{"compound": "C10H8ClMnN3O2", "space_group": "P-1", "method": "r2SCAN+rVV10", "volume [Å³ per atom]": 11}